Calculations on Sr2Ag2MgO2Se2 [I4/mmm, tetragonal] with MACE-MPA-0+D3(BJ) (machine-learned potential) yield a minimum optical phonon frequency ω_min at the Γ point (imaginary modes negative) of 57.35 cm⁻¹.

Calculations on the 119Sn Mössbauer spectrum of Ba2SnTe2S2 [P21/m, monoclinic] with r2SCAN+rVV10 yield a Sn Mössbauer isomer shift with respect to CaSnO3 or SnO2 of 1.52 mm/s, a Sn Mössbauer ΔE_Q of -0.24 mm/s, a Sn-site V_zz of 2.65 ×10²¹ V/m² and a η of the EFG at Sn of 0.75.

With r2SCAN, we obtain for GaOF [P41212] a net magnetic moment μ of 0.0 μB/atom.

With r2SCAN, we obtain for C15 NpFe2 [Fd-3m] a density of states at the Fermi level of 1.40 per eV per atom.

Calculations on Rh5Zn2Al [I4/mmm, tetragonal] with r2SCAN yield an imaginary dielectric function ε_2 (interband only) at 3 eV of 13 and an imaginary dielectric function ε_2 (interband only) at 5 eV of 6.2.

With r2SCAN+U, we obtain for Zn2Co3O8 [P-1] a B_0 of 166 GPa.

With r2SCAN, we obtain for Eu2SiO4 [Pnma, orthorhombic] a rate of change of the band gap with pressure of 25.8 meV/GPa, a theoretical band-gap deformation potential dE_g/d ln V of -2.27 eV, a theoretical volume deformation potential of the minimum direct band gap of -2.27 eV, a log-log slope of magnetic moment versus volume of 0.01 and a bulk modulus B of 88.1 GPa.

Calculations on Ag6RhF12 [R-3] with r2SCAN yield an enthalpy of formation of -1.4 eV/atom.

With r2SCAN, we obtain for LaMn2C2 [I4/mmm, tetragonal] a hyperbolic bandwidth of 0.00 eV and an average imaginary part of the interband relative permittivity (800–2500 nm) of 26.

Calculations on Al0.64Zn0.36O1.32 glass with r2SCAN+rVV10 (remark: a learned potential made the glass) yield a minimum thermal conductivity at room temperature (Cahill-Pohl model) of 1.2 W m-1 K-1, a Cahill-Pohl minimum thermal conductivity at high temperature of 1.4 W m-1 K-1, a longitudinal sound speed c_L of 6.35 km s⁻¹ and a v_T of 3.41 km s⁻¹.

With r2SCAN, we obtain for Ca5Te3O14 [Cmce, orthorhombic] an electron effective mass along c of 0.51 m0, an electron mass parallel to the a-axis of 0.52 m0 and an electron effective mass along b of 0.58 m0.

Calculations on a neutral S vacancy in chalcopyrite CuInS2 [I-42d] (S-rich) with r2SCAN yield an energy of formation of 2.2 eV.

With r2SCAN+rVV10 with HSE06 band edges, we obtain for tetragonal CoF2(110) grown on tetragonal AgAlS2(110) a VBO (film relative to the substrate) of -1.17 eV and a CBO (film relative to the substrate) of 0.61 eV.

With r2SCAN, we obtain for Nb4BiSe [P4mm, tetragonal] a net magnetic moment μ of 0.0 μB/atom.

With r2SCAN, we obtain for Pb3Sb3O11 [Pn-3] a net magnetic moment μ of 0.0 μB/atom.

Calculations on AlIrBr6 [C2] (at 600 K) with r2SCAN+rVV10 yield a lattice thermal conductivity along the a axis within a single 100 nm grain of 2.3 W m-1 K-1, a κ_L along b in a single 100 nm grain of 2.2 W m-1 K-1 and a phonon thermal conductivity in the c direction inside one 100 nm grain of 0.57 W m-1 K-1.

Calculations on Li2PbSnBr6 [R3] with r2SCAN+rVV10 yield a theoretical smallest valence-to-conduction band separation at the same k-point of 3.46 eV and a theoretical fundamental gap including spin–orbit effects of 2.76 eV.

With r2SCAN, we obtain for the (101) surface of La4O4Se3 [Amm2] a surface energy of 0.7 J/m².

Calculations on sarcopside-type Ni3(PO4)2 [P21/c, monoclinic] (at 300 K) with r2SCAN+U yield a 3rd-order/2nd-order force ratio in percent for thermal displacements with classical statistics of 13, a 4ph percentage of the scattering rate of heat-carrying modes of 4 and a coherences' conductivity κ_C as a percentage of total lattice thermal conductivity of 4.

With HSE06, we obtain for the F_O–N_O pair in cubic Sc2O3 [Ia-3, cubic] (remark: shallow levels aren't counted) a lowest charge at which the defect is stable of -2 e.

With r2SCAN+U, we obtain for K2UBr4F2 [C2/m, monoclinic] a net magnetic moment μ of 0.2 μB/atom.

Calculations on Pnma Fe3C(010) on P21/c La2Si2O7(001) with r2SCAN+rVV10 yield a minimum atom–atom distance between film and substrate of 1.91 Å and an interfacial dipole of 0.99 eV.

Calculations on tetragonal Ti5Si4(001) on top of cubic SrTl(110), fit 3 with r2SCAN+rVV10 yield an ideal work of separation (W_sep) of 1.72 J/m², a minimum atom–atom distance between film and substrate of 2.63 Å and a contact potential difference Φ(film) − Φ(substrate) of 1.18 eV.

Calculations on Sr4O(SeO3)Se2 [Pm, monoclinic] with HSE06 yield an ε_∞ of 4.04, a n of 2.01, a birefringence magnitude of 0.071, a reflectance R (hν < E_g) of 0.113 and an electronic polarizability volume of 29.3 Å³ per formula unit.

With r2SCAN+rVV10, we obtain for Tb5Sb3 [P63/mcm, hexagonal] an orbital-resolved DOS at E_F for Tb 5d (eV⁻¹ per Tb atom) of 0.97, an orbital-resolved DOS at E_F for Sb 5s (eV⁻¹ per Sb atom) of 0.006 and an orbital-resolved DOS at E_F for Sb 5p (eV⁻¹ per Sb atom) of 0.082.

Calculations on Pd16B3 [C2/c, monoclinic] with r2SCAN yield a Pd 4d PDOS per atom integrated over occupied states of 9.3, an occupied Pd 4d band centre relative to E_F of -2.59 eV, a B 2p PDOS per atom integrated over occupied states of 2.2 and an occupied B 2p band centre relative to E_F of -5.02 eV.

With r2SCAN+U, we obtain for KHg2Np3Cl12 [C2/m, monoclinic] an occupied Np 5f band centre relative to the VBM of -1.90 eV, a Cl 3p PDOS per atom integrated over occupied states of 5.3 and an occupied Cl 3p band centre relative to the VBM of -3.18 eV.

Calculations on ordered LiCd0.5Zn0.5P [R3m, rhombohedral] with M06-SX yield a theoretical band-gap energy of 1.8 eV.

With r2SCAN+rVV10, we obtain for FeRh7Bi16 [P1, triclinic] a shear modulus of elasticity of 43 GPa and an E-modulus of 111 GPa.

Calculations on Li2TiCl6 [P-31m, trigonal] with r2SCAN+rVV10 yield a density of 2.41 g cm⁻³, a ΔE vs. competing phases of -3 meV per atom and a cohesion energy of 3.78 eV/atom.

Calculations on electrons in ordered Ga0.2Al0.8Sb [Imm2, orthorhombic] with HSE06 + SOC yield a maximum S²σ/τ at room temperature for abs(S) ≥ 100 μV/K of 17 ×10¹⁰ W/(m K² s).

Calculations on the VRh(221) surface [Pm-3m, cubic] with r2SCAN (remark: perhaps lowered by a distortion) yield a surface energy of 2.2 J/m².